First-principles data

When Sn5GeSi3C3 (space group Cm) is calculated with r2SCAN meta-GGA, the cell volume V is 493.1 Å³ and the number of atoms in the cell is 24.

When Nb3AgHg (space group Fmm2, orthorhombic) is calculated with PET-MAD-S 1.6 (machine-learned potential), the cell volume (20 atoms) is 368.2 Å³.

We ran r2SCAN meta-GGA on InGaAl2N4 (space group Cm, monoclinic) and found that its unit cell volume is 190.0 Å³ and its number of formula units Z is 2.

We ran PET-OMat-S (machine-learned potential) on Zr3MoRu2 (space group P4/mmm) and found that its conventional cell volume (6 atoms) is 107.2 Å³.